Simulation summary

compound & space group & system & theory & MLIP-BTE average phonon linewidth normalized by frequency at 300 K [%] \\
\hline
Cs2BaBeI6 & Cmc21 & temperature: 300 & Boltzmann equation in PET-MAD, on a structure that the potential relaxed and DFT didn't & 8.9 \\